First-principles data

KZr2Te6 (space group Amm2) by r²SCAN+rVV10 → energy above hull (E_hull) 0.0 meV atom⁻¹, energy of cohesion 4.07 eV/atom, electronic density of states at the Fermi level N(EF) 0.13 per eV per atom, unenhanced Sommerfeld coefficient γ 2.88 mJ/(mol K²), theoretical density 5.82 g/cc, formation energy per atom including spin-orbit coupling -0.960 eV/atom
intermetallic LaIrAuAl5 (space group Imm2) by r2SCAN → energy above hull (E_hull) 53 meV atom⁻¹, energy of cohesion 4.79 eV/atom, electronic density of states at the Fermi level N(EF) 0.29 per eV per atom, unenhanced Sommerfeld coefficient γ 5.44 mJ/(mol K²), theoretical density 7.28 g/cc, formation energy per atom including spin-orbit coupling -0.743 eV/atom
Ca4IrSb (space group C2/c) by r2SCAN → energy above hull (E_hull) 44 meV atom⁻¹, energy of cohesion 3.68 eV/atom, electronic density of states at the Fermi level N(EF) 0.37 per eV per atom, unenhanced Sommerfeld coefficient γ 5.28 mJ/(mol K²), theoretical density 4.38 g/cc, formation energy per atom including spin-orbit coupling -0.672 eV/atom
intermetallic YGa2 (space group Imma) by r2SCAN → energy above hull (E_hull) 62 meV atom⁻¹, energy of cohesion 3.98 eV/atom, electronic density of states at the Fermi level N(EF) 0.48 per eV per atom, unenhanced Sommerfeld coefficient γ 3.39 mJ/(mol K²), theoretical density 6.29 g/cc
Y2CuAu (space group P21/m) by r2SCAN → energy above hull (E_hull) 4 meV atom⁻¹, energy of cohesion 4.49 eV/atom, electronic density of states at the Fermi level N(EF) 0.74 per eV per atom, unenhanced Sommerfeld coefficient γ 7.00 mJ/(mol K²), theoretical density 8.00 g/cc, formation energy per atom including spin-orbit coupling -0.621 eV/atom
lanthanum iron tin carbide La2Fe2Sn2C (space group C2/m) by r2SCAN → energy above hull (E_hull) 102 meV atom⁻¹, energy of cohesion 4.90 eV/atom, electronic density of states at the Fermi level N(EF) 0.17 per eV per atom, unenhanced Sommerfeld coefficient γ 2.80 mJ/(mol K²), theoretical density 7.00 g/cc, formation energy per atom including spin-orbit coupling -0.425 eV/atom
Sr2RhIrGe2 (space group Ibam) by r²SCAN+rVV10 → energy above hull (E_hull) 13 meV atom⁻¹, energy of cohesion 4.94 eV/atom, electronic density of states at the Fermi level N(EF) 0.47 per eV per atom, unenhanced Sommerfeld coefficient γ 6.66 mJ/(mol K²), theoretical density 6.98 g/cc, formation energy per atom including spin-orbit coupling -0.696 eV/atom
intermetallic Y8CuAl3 (space group P63mc) by r2SCAN → energy above hull (E_hull) 3 meV atom⁻¹, energy of cohesion 4.26 eV/atom, electronic density of states at the Fermi level N(EF) 0.96 per eV per atom, unenhanced Sommerfeld coefficient γ 27.2 mJ/(mol K²), theoretical density 4.49 g/cc
intermetallic TaCo (space group Pnma) by r2SCAN → energy above hull (E_hull) 69 meV atom⁻¹, energy of cohesion 6.48 eV/atom, electronic density of states at the Fermi level N(EF) 0.34 per eV per atom, unenhanced Sommerfeld coefficient γ 1.60 mJ/(mol K²), theoretical density 14.01 g/cc, formation energy per atom including spin-orbit coupling -0.145 eV/atom
intermetallic Pd4Au3Ga2 (space group C2/m) by r2SCAN → energy above hull (E_hull) 79 meV atom⁻¹, energy of cohesion 3.94 eV/atom, electronic density of states at the Fermi level N(EF) 0.28 per eV per atom, unenhanced Sommerfeld coefficient γ 5.94 mJ/(mol K²), theoretical density 13.47 g/cc, formation energy per atom including spin-orbit coupling -0.353 eV/atom
zirconium cobalt phosphide ZrCo4P2 (space group P42/mnm) by r2SCAN → energy above hull (E_hull) 73 meV atom⁻¹, energy of cohesion 5.17 eV/atom, electronic density of states at the Fermi level N(EF) 0.53 per eV per atom, unenhanced Sommerfeld coefficient γ 8.82 mJ/(mol K²), theoretical density 7.70 g/cc
YbNiSn (space group Pnma) by r2SCAN → energy above hull (E_hull) 0.0 meV atom⁻¹, energy of cohesion 3.90 eV/atom, electronic density of states at the Fermi level N(EF) 1.00 per eV per atom, unenhanced Sommerfeld coefficient γ 7.08 mJ/(mol K²), theoretical density 9.68 g/cc, formation energy per atom including spin-orbit coupling -0.611 eV/atom; vs measured: Sommerfeld coefficient = 300 mJ/(mol K²)
Y4In2O (space group I4/mmm) by r2SCAN → energy above hull (E_hull) 49 meV atom⁻¹, energy of cohesion 4.74 eV/atom, electronic density of states at the Fermi level N(EF) 0.17 per eV per atom, unenhanced Sommerfeld coefficient γ 2.80 mJ/(mol K²), theoretical density 5.66 g/cc
intermetallic W5Mo7 (space group P2/m) by r2SCAN → energy above hull (E_hull) 7 meV atom⁻¹, energy of cohesion 6.60 eV/atom, electronic density of states at the Fermi level N(EF) 0.51 per eV per atom, unenhanced Sommerfeld coefficient γ 14.3 mJ/(mol K²), theoretical density 13.97 g/cc, formation energy per atom including spin-orbit coupling 0.008 eV/atom
protactinium molybdenum oxide PaMo4O12 (space group I4/mmm) by r²SCAN+U → energy above hull (E_hull) 120 meV atom⁻¹, electronic density of states at the Fermi level N(EF) 0.21 per eV per atom, unenhanced Sommerfeld coefficient γ 8.3 mJ/(mol K²), theoretical density 5.94 g/cc, formation energy per atom including spin-orbit coupling -2.293 eV/atom
Ni4IrCu (space group C2/m) by r2SCAN → energy above hull (E_hull) 37 meV atom⁻¹, energy of cohesion 4.91 eV/atom, electronic density of states at the Fermi level N(EF) 1.05 per eV per atom, unenhanced Sommerfeld coefficient γ 14.94 mJ/(mol K²), theoretical density 11.91 g/cc, formation energy per atom including spin-orbit coupling 0.025 eV/atom
intermetallic Au2Zn (space group I4/mmm) by r2SCAN → energy above hull (E_hull) 7 meV atom⁻¹, energy of cohesion 2.94 eV/atom, electronic density of states at the Fermi level N(EF) 0.25 per eV per atom, unenhanced Sommerfeld coefficient γ 1.74 mJ/(mol K²), theoretical density 15.64 g/cc, formation energy per atom including spin-orbit coupling -0.172 eV/atom
intermetallic RhPd2Pt6 (space group C2/m) by r2SCAN → energy above hull (E_hull) 21 meV atom⁻¹, energy of cohesion 5.32 eV/atom, electronic density of states at the Fermi level N(EF) 1.33 per eV per atom, unenhanced Sommerfeld coefficient γ 28.17 mJ/(mol K²), theoretical density 18.15 g/cc, formation energy per atom including spin-orbit coupling -0.015 eV/atom
intermetallic Sr3Zn2Bi4 (space group C2/m) by r²SCAN+rVV10 → energy above hull (E_hull) 94 meV atom⁻¹, energy of cohesion 2.79 eV/atom, electronic density of states at the Fermi level N(EF) 0.45 per eV per atom, unenhanced Sommerfeld coefficient γ 9.45 mJ/(mol K²), theoretical density 7.24 g/cc, formation energy per atom including spin-orbit coupling -0.631 eV/atom
intermetallic Zr2Rh3Cu4 (space group C2/m) by r2SCAN → energy above hull (E_hull) 94 meV atom⁻¹, energy of cohesion 5.21 eV/atom, electronic density of states at the Fermi level N(EF) 0.56 per eV per atom, unenhanced Sommerfeld coefficient γ 11.88 mJ/(mol K²), theoretical density 9.54 g/cc
Nb6RhZn (space group I4/mmm) by r2SCAN → energy above hull (E_hull) 97 meV atom⁻¹, energy of cohesion 5.80 eV/atom, electronic density of states at the Fermi level N(EF) 0.72 per eV per atom, unenhanced Sommerfeld coefficient γ 13.52 mJ/(mol K²), theoretical density 8.84 g/cc
intermetallic TiFeRh2 (space group P4/mmm) by r2SCAN → energy above hull (E_hull) 46 meV atom⁻¹, energy of cohesion 5.62 eV/atom, electronic density of states at the Fermi level N(EF) 0.77 per eV per atom, unenhanced Sommerfeld coefficient γ 7.20 mJ/(mol K²), theoretical density 9.33 g/cc
magnesium hafnium boride MgHfB4 (space group P6/mmm) by r2SCAN → energy above hull (E_hull) 29 meV atom⁻¹, energy of cohesion 6.07 eV/atom, electronic density of states at the Fermi level N(EF) 0.11 per eV per atom, unenhanced Sommerfeld coefficient γ 1.56 mJ/(mol K²), theoretical density 6.93 g/cc, formation energy per atom including spin-orbit coupling -0.597 eV/atom
intermetallic Ba3PdIn (space group C2/m) by r2SCAN → energy above hull (E_hull) 78 meV atom⁻¹, energy of cohesion 2.95 eV/atom, electronic density of states at the Fermi level N(EF) 0.57 per eV per atom, unenhanced Sommerfeld coefficient γ 6.75 mJ/(mol K²), theoretical density 5.11 g/cc
intermetallic TiTaMo (space group Cmcm) by r2SCAN → energy above hull (E_hull) 28 meV atom⁻¹, energy of cohesion 6.19 eV/atom, electronic density of states at the Fermi level N(EF) 0.99 per eV per atom, unenhanced Sommerfeld coefficient γ 7.02 mJ/(mol K²), theoretical density 10.75 g/cc, formation energy per atom including spin-orbit coupling -0.109 eV/atom
Rh4PdGa3 (space group P4/mmm) by r2SCAN → energy above hull (E_hull) 48 meV atom⁻¹, energy of cohesion 4.83 eV/atom, electronic density of states at the Fermi level N(EF) 0.65 per eV per atom, unenhanced Sommerfeld coefficient γ 12.32 mJ/(mol K²), theoretical density 10.91 g/cc
intermetallic NbPd6Al (space group P4/mmm) by r2SCAN → energy above hull (E_hull) 0.0 meV atom⁻¹, energy of cohesion 4.88 eV/atom, electronic density of states at the Fermi level N(EF) 0.20 per eV per atom, unenhanced Sommerfeld coefficient γ 3.84 mJ/(mol K²), theoretical density 10.58 g/cc
La4Pd5Au2 (space group P2/m) by r2SCAN → energy above hull (E_hull) 6 meV atom⁻¹, energy of cohesion 4.80 eV/atom, electronic density of states at the Fermi level N(EF) 0.39 per eV per atom, unenhanced Sommerfeld coefficient γ 10.2 mJ/(mol K²), theoretical density 9.60 g/cc, formation energy per atom including spin-orbit coupling -0.886 eV/atom
Zr2CuGa3 (space group P63/mmc) by r2SCAN → energy above hull (E_hull) 52 meV atom⁻¹, energy of cohesion 4.51 eV/atom, electronic density of states at the Fermi level N(EF) 0.49 per eV per atom, unenhanced Sommerfeld coefficient γ 6.96 mJ/(mol K²), theoretical density 7.66 g/cc
calcium palladium platinum germanide Ca2PdPtGe4 (space group Amm2) by r2SCAN → energy above hull (E_hull) 65 meV atom⁻¹, energy of cohesion 4.35 eV/atom, electronic density of states at the Fermi level N(EF) 0.29 per eV per atom, unenhanced Sommerfeld coefficient γ 5.52 mJ/(mol K²), theoretical density 7.23 g/cc, formation energy per atom including spin-orbit coupling -0.661 eV/atom
Sr2PtZn4Ge3 (space group P-4m2) by r2SCAN → energy above hull (E_hull) 61 meV atom⁻¹, energy of cohesion 3.17 eV/atom, electronic density of states at the Fermi level N(EF) 0.36 per eV per atom, unenhanced Sommerfeld coefficient γ 8.4 mJ/(mol K²), theoretical density 7.09 g/cc, formation energy per atom including spin-orbit coupling -0.479 eV/atom
hafnium cobalt silicide Hf2Co3Si (space group P63/mmc) by r2SCAN → energy above hull (E_hull) 41 meV atom⁻¹, energy of cohesion 5.78 eV/atom, electronic density of states at the Fermi level N(EF) 0.73 per eV per atom, unenhanced Sommerfeld coefficient γ 10.38 mJ/(mol K²), theoretical density 11.65 g/cc, formation energy per atom including spin-orbit coupling -0.529 eV/atom